At the r2SCAN+rVV10 level, Ba12FeSi3S20 [Pm] (at 600 K) shows a wavenumber below which vibrational modes carry 50% of the heat current of 32 cm⁻¹ and a wavenumber below which vibrational modes carry 90% of the heat current of 54 cm⁻¹.

According to r2SCAN meta-GGA, CdPdF6 [R-3] (at a temperature of 300 K) has a wavenumber below which vibrational modes carry 50% of the heat current of 35 cm⁻¹ and a wavenumber below which vibrational modes carry 90% of the heat current of 109 cm⁻¹.